Q: What does DFT-r2SCAN give for HfZr3 (space group P63/mmc)?
A: The density is 8.08 g cm⁻³, the E_compound − E_competing phases is 34 meV per atom, the cohesive energy is 5.85 eV per atom and the density of states at the Fermi energy is 0.70 per eV per atom.

Q: What does DFT-r2SCAN give for BaPd2InSn (space group P4/nmm)?
A: The density is 7.87 g cm⁻³, the E_compound − E_competing phases is 6 meV per atom, the cohesive energy is 3.90 eV per atom and the density of states at the Fermi energy is 0.64 per eV per atom.

Task: estimate the DFT-r2SCAN result for the calcium tantalum telluride Ca2TaTe4 (space group Pbam).
Answer: density 5.91 g cm⁻³, E_compound − E_competing phases 189 meV per atom and cohesive energy 4.12 eV per atom

Task: estimate the r2SCAN+rVV10 result for V2AsSe2 (space group C2/m).
Answer: density 5.91 g cm⁻³, cohesive energy 4.46 eV per atom and density of states at the Fermi energy 0.274 per eV per atom

Task: estimate the DFT-r2SCAN result for intermetallic Fe3Ir (space group Fm-3m).
Answer: density 11.76 g cm⁻³, E_compound − E_competing phases 7 meV per atom, cohesive energy 5.43 eV per atom and density of states at the Fermi energy 0.28 per eV per atom

Task: estimate the DFT-r2SCAN result for the nickel gallium boride Ni21Ga2B6 (space group Fm-3m).
Answer: density 8.56 g cm⁻³, E_compound − E_competing phases -10 meV per atom, cohesive energy 5.11 eV per atom and density of states at the Fermi energy 0.53 per eV per atom

Task: estimate the DFT-r2SCAN result for non-crystalline W-Si (32 at.% Si, balance W) (remark: a learned potential made the glass).
Answer: density 14.715 g cm⁻³, average coordination number Z 12.277, bond length (mean) 2.791 Å and formation energy E_f 0.143 eV per atom

Task: estimate the DFT-r2SCAN result for Ti6Ni7Al16 (space group Fm-3m).
Answer: density 4.64 g cm⁻³, E_compound − E_competing phases -29 meV per atom, cohesive energy 4.68 eV per atom and density of states at the Fermi energy 0.35 per eV per atom

Q: What does r2SCAN+rVV10 give for the copper cadmium indium selenide CuCd2InSe4 (space group I-42m)?
A: The density is 5.69 g cm⁻³, the E_compound − E_competing phases is 8 meV per atom and the cohesive energy is 3.15 eV per atom.

Q: What does r2SCAN+U give for the sodium copper fluoride Na2CuF4 (space group P21/c)?
A: The density is 3.68 g cm⁻³ and the E_compound − E_competing phases is -18 meV per atom.

Q: What does r2SCAN+rVV10 give for intermetallic Pr4SnBi2 (space group I-42d)?
A: The density is 8.03 g cm⁻³, the E_compound − E_competing phases is 18 meV per atom and the density of states at the Fermi energy is 0.76 per eV per atom.

Q: What does DFT-r2SCAN give for the molybdenum rhodium boride Mo4RhB4 (space group C2/m)?
A: The density is 9.09 g cm⁻³, the E_compound − E_competing phases is 32 meV per atom, the cohesive energy is 6.32 eV per atom and the density of states at the Fermi energy is 0.43 per eV per atom.